Calculations on MgGa5 (space group #8) with DFT (r2SCAN) yield a D(EF) of 0.35 per eV per atom.
With r2SCAN+U, we obtain for NaMgTiCl6 (space group #15) a μ0M of 0.054 T.
Calculations on GdPd2Si2 (space group I4/mmm) with DFT (r2SCAN) yield a ħω_p of 4.96 eV, an rms Fermi velocity ⟨v_F²⟩^(1/2) of 6.19 ×10⁵ m/s, a figure of merit ρ0λ of 12.9 ×10⁻¹⁶ Ω m², a min. plasma freq. of 4.26 eV, a max. plasma freq. of 6.11 eV and a ρλ along the most favorable axis of 8.91 ×10⁻¹⁶ Ω m².
Calculations on CaBi2HfO6 (space group R3) (-3.6% biaxial strain in the (0001) plane, other dimensions held) with MACE-MPA-0 (machine-learned potential) (remark: without LO-TO splitting) yield a maximum zone-center phonon frequency (no LO-TO splitting) of 677 cm^-1.